## MoMnFe₂ (F4̄3m)
r2SCAN meta-GGA results
μ_Mo: -0.76 Bohr magnetons
μ_Mn: 2.27 Bohr magnetons

## MnNi₂ZnN (P4/mmm)
r2SCAN meta-GGA results
remark: metallic, and in good metals electrons carry most of the heat
Pugh's ratio B/G: 2.41
v_l: 6.09 km/s
sound velocity v_T (shear mode): 3.14 km/s
Debye sound velocity v_D: 3.52 km/s
Debye temp.: 472 K
minimum lattice thermal conductivity κ_min: 1.4 W/(m K)

## Li₂(BH₄)(NH₂) (R3̄)
r2SCAN meta-GGA results
modulus of rigidity (G): 8.4 GPa
Young's modulus: 21.4 GPa
Poisson's ratio σ: 0.27
mass density: 0.84 g/cm^3
bulk modulus B: 14.1 GPa
Ranganathan–Ostoja-Starzewski anisotropy index: 0.70

## Ge2NbOF7 (P21), (100) surface
r2SCAN+rVV10 results
surface energy γ: 0.27 J/m^2

## Mg₃Pd₂Ga₄ (C2/m)
r2SCAN meta-GGA results
Pd 4d electron count per atom (filled states): 9.4
occupied Pd 4d band center relative to the Fermi level: -3.83 eV
Ga 4s electron count per atom (filled states): 1.3
occupied Ga 4s band center relative to the Fermi level: -6.71 eV
Ga 4p electron count per atom (filled states): 2.6
occupied Ga 4p band center relative to the Fermi level: -3.40 eV

## Sn2P2S6 (C2/m)
r2SCAN+rVV10 results
electron effective mass along b: 0.37 m_e
effective mass m_n* for electrons 13° away from the a axis: 0.43 m_e
m_e* at 13° from the ab-plane normal: 0.83 m_e

## ZrTi₂S₃Se₃ (P3m1)
HSE06+D3(BJ) results
E_form: -1.50 eV/atom

## Y₂NiGe₃ (Pmm2)
r2SCAN meta-GGA results
Y 4d electron count per atom (filled states): 2.1
occupied Y 4d band center relative to the Fermi level: -2.64 eV
Ni 3d electron count per atom (filled states): 8.9
occupied Ni 3d band center relative to the Fermi level: -2.03 eV
Ge 4s electron count per atom (filled states): 1.3
occupied Ge 4s band center relative to the Fermi level: -9.35 eV

## MgZnPbSnS₄ (P2/m), -1.2% strain applied along the [010] axis
r2SCAN meta-GGA results
lowest ω_opt(Γ) (< 0 if imaginary): -54.99 1/cm

## Rb₂PrCl₅ (Pnma)
r2SCAN+rVV10 results
Rb-site V_zz: -2.06 ×10²¹ V/m²
EFG asymmetry parameter η at the Rb site: 0.88
magnitude of C_Q(Rb): 6.66 MHz
highest Rb NQR frequency: 3.74 MHz

## LiBaTmTe₃ (Cmcm)
HSE06 hybrid DFT results
remark: 4f levels left out
theoretical band-gap energy: 1.53 eV

## Mo₃N₂ (R3̄m), migration of the N vacancy, path: the easiest that leads in all three directions
r2SCAN on a learned potential's paths results
energy barrier for 3D migration: 4.58 eV

## Ce₃CBi (Pm3̄m)
r2SCAN meta-GGA results
average net Bader charge per Ce atom: 1.25 e
average net Bader charge per C atom: -1.96 e
average net Bader charge per Bi atom: -1.78 e

## SrZnOsO₅ (P1̄)
r2SCAN meta-GGA results
average net Bader charge per Sr atom: 1.66 e
average net Bader charge per Zn atom: 1.34 e
average net Bader charge per Os atom: 2.60 e
average net Bader charge per O atom: -1.12 e

## MnCoPtNi (Pmmm), biaxial ε_∥ = +0.75%, (001) plane
MACE-MPA-0 (machine-learned potential) results
strain energy per atom: 1.193 meV per atom
average of the two in-plane principal stresses (tension taken as positive): 1.952 GPa

## CaNi₃B₂ (P6/mmm)
r2SCAN meta-GGA results
magnitude of C_Q(Ni): 5.58 MHz
highest Ni NQR frequency: 2.79 MHz
B-site V_zz: -0.50 ×10²¹ V/m²
EFG asymmetry parameter η at the B site: 0.00
magnitude of C_Q(B): 0.491 MHz
highest B NQR frequency: 0.246 MHz

## SmNiGe₃ (Cmmm)
r2SCAN meta-GGA results
unscreened plasma energy ħω_pl: 4.0 eV
rms electron speed at E_F: 0.68 ×10⁶ m/s
sum of the spin-up and spin-down DOS at the Fermi energy: 0.24 per eV per atom
electron-phonon coupling parameter λ_ep: 0.43
electron–phonon transport coupling constant λ_tr: 0.44
phonon energy at which the cumulative transport electron-phonon coupling reaches half its total: 13 meV

## MnFe2SiGe (P2/m)
r2SCAN meta-GGA results
magnetic moment: 1.47 μB per atom

## Nb₁₅Rh (Pm3̄m)
r2SCAN meta-GGA results
density of states at the Fermi energy: 1.04 per eV per atom

## Y₄RuNi₃ (P4/mmm), Ru_Ni[0] (site 1 of 2), 32-atom host supercell, chemical potentials taken from the elemental phases
HSE06 hybrid DFT results
remark: doubtful: it includes the strain energy of another functional's geometry
energy of formation: -0.29 eV

## K2ReH9 (P-62m), electrons
r2SCAN with spin–orbit coupling results
Seebeck coefficient at 900 K and a carrier concentration of 1e+18 cm⁻³: -821 μV K⁻¹
Seebeck coefficient at 900 K and a carrier concentration of 1e+19 cm⁻³: -623 μV K⁻¹
Seebeck coefficient at 900 K and a carrier concentration of 1e+20 cm⁻³: -424 μV K⁻¹
Seebeck coefficient at 900 K and a carrier concentration of 1e+21 cm⁻³: -222 μV K⁻¹

## Na3TaSe2S2 (Fmm2)
GGA-PBEsol results
static ε_r: 6.5

## CuHg₂InS₄ (Pmn2₁)
r2SCAN meta-GGA results
rms vibrational amplitude of copper along a single axis at T = 0 K: 0.055 Å
rms vibrational amplitude of mercury along a single axis at T = 0 K: 0.046 Å
rms vibrational amplitude of indium along a single axis at T = 0 K: 0.042 Å
rms vibrational amplitude of sulfur along a single axis at T = 0 K: 0.053 Å

## Na₃SmSb₂ (Ia3̄)
r2SCAN+rVV10 results
cell volume per atom: 32.6 Å³ per atom

## Ba₂ZnIn₄Al₃ (P4̄m2)
r2SCAN meta-GGA results
Im ε_inter at ħω = 3 eV: 17
Im ε_inter at ħω = 5 eV: 4.3

## Cs₃Mo₂N₅ (I4₁)
HSE06 hybrid DFT results
theoretical minimum direct energy gap: 2.51 eV

## MnFeSi₂ (P2₁)
r2SCAN meta-GGA results
bulk modulus: 192 GPa

## TiSiO4 (F-43m), Co on Ti's site
r2SCAN with HSE06 band edges results
trap level E_t − E_v (-1/0): 3.01 eV
trap depth E_c − E_t (-1/0): 2.85 eV
trap level E_t − E_v (-2/-1): 5.13 eV
trap depth E_c − E_t (-2/-1): 0.72 eV

## Hf₆NbIn₅ (Cmmm)
r2SCAN meta-GGA results
Im ε_inter at ħω = 0.5 eV: 82
Im ε_inter at ħω = 0.75 eV: 48
Im ε_inter at ħω = 1 eV: 37
Im ε_inter at ħω = 1.25 eV: 29
Im ε_inter at ħω = 1.5 eV: 24
Im ε_inter at ħω = 2 eV: 21

## RuI₃Cl (Cmcm)
r2SCAN+rVV10 shifted to the HSE06 gap results
real part of the refractive index for E ∥ a at 589 nm: 2.28
index of refraction along b at a wavelength of 589 nm: 2.22
n (E ∥ c, λ = 589 nm): 2.72

## MnAl₂Te₄ (P4̄2m)
r2SCAN with spin–orbit coupling results
magnetic anisotropy constant K: -0.17 MJ/m³
anisotropy energy E_ani: -0.23 meV per magnetic atom

## C20H14O2 (P-1)
r2SCAN+rVV10 results
minimum C–H interatomic distance: 1.08 Å
minimum C–O interatomic distance: 1.23 Å
closest C–C contact distance: 1.38 Å